When CdAgF6 [P-1] is calculated with r²SCAN, the magnetic moment per atom is 0.00 μ_B/atom.
When Sn5ZnSr [R3m] is calculated with r²SCAN, the magnetic moment per atom is 0.00 μ_B/atom.